## La2NiZn intermetallic (Amm2, orthorhombic)
DFT-r2SCAN results
unit-cell volume (8 atoms): 204.5 Å³
volume per atom: 25.57 Å³

## Rb2MgMnF6 (rubidium magnesium manganese fluoride) (P4/mmm, tetragonal)
DFT-PBEsol results
remark: not the ground state
conventional cell volume (Z = 1): 141.7 Å³

## AgHSe (Aem2, orthorhombic)
r2SCAN+D3(BJ) results
cell volume V (12 atoms): 240.2 Å³

## BaO3 (barium oxide) (Aea2, orthorhombic)
vdW-DF3-opt2 results
volume of the unit cell: 268.4 Å³
number of formula units Z: 4

## Ga5P3As2 (C2)
CHGNet 0.3.0 (machine-learned potential) results
unit cell volume (20 atoms): 437.4 Å³
volume per atom: 21.87 Å³

## In3AsTe2Br2 (P3m1)
DFT-r2SCAN results
cell volume: 285.4 Å³
number of atoms in the cell: 8

## Hg4ZnSSe4 (Imm2, orthorhombic)
DFT-PBEsol results
unit cell volume: 533.8 Å³
number of atoms in the cell: 20
volume per atom: 26.69 Å³

## SeCl2 (P4_12_12, tetragonal)
r2SCAN+D4 results
cell volume (12 atoms): 359.4 Å³

## ZnMgSSe (P3m1, trigonal)
MS2 results
unit cell volume: 91.01 Å³
number of atoms in the cell: 4

## Sn3Cd4SeTe6 (C2/m)
PET-OMat-S (machine-learned potential) results
unit-cell volume (Z = 2): 834.7 Å³

## YTa3O9 (yttrium tantalum oxide) (P1, triclinic)
DFT-r2SCAN results
unit-cell volume (26 atoms): 353.1 Å³
volume per atom: 13.58 Å³

## Zn3InAlN4 (Pbca)
DFT-r2SCAN results
cell volume (Z = 8): 873.4 Å³

## Cu2Cd5 (P63/mmc)
SevenNet-l3i5 (machine-learned potential) results
unit cell volume (Z = 4): 532.1 Å³
volume per atom: 19.00 Å³

## Y3TaO7 (Cmcm)
DFT-HSE06 results
unit cell volume (44 atoms): 576.7 Å³
volume per atom: 13.11 Å³

## AgKC2O5 (C2/c, monoclinic)
r2SCANh results
unit cell volume (36 atoms): 525.6 Å³

## Sr2Hg5In intermetallic (Pmmn, orthorhombic)
DFT-r2SCAN results
cell volume V (16 atoms): 439.5 Å³

## Ti2Sc2SiGe (Imma, orthorhombic)
PET-OMat-S (machine-learned potential) results
cell volume V: 441.9 Å³
number of formula units Z: 4

## CaCl2O4 (C2/m, monoclinic)
r2SCAN+rVV10 results
unit cell volume: 195.7 Å³
number of formula units Z: 2
volume per atom: 13.98 Å³

## Na4Dy3ErSe8 (R-3m)
r2SCAN+rVV10 results
unit-cell volume (hexagonal axes, 48 atoms): 1195 Å³

## Ru6CoAu intermetallic (Pm-3, cubic)
DFT-PBEsol results
unit cell volume (Z = 1): 110.4 Å³

## B2AsBi (R3m, rhombohedral)
r2SCAN+SOC results
unit-cell volume (hexagonal axes): 409.2 Å³
number of formula units Z: 6

## B2AsP (I-42d, tetragonal)
DFT-r2SCAN results
cell volume (Z = 4): 202.1 Å³

## layered CoLiO2 (R-3m, rhombohedral)
DFT-PBE results
unit cell volume (hexagonal axes, Z = 3): 98.60 Å³

## HgF (mercury fluoride) (I4/mmm, tetragonal)
SCAN results
volume of the unit cell (8 atoms): 147.2 Å³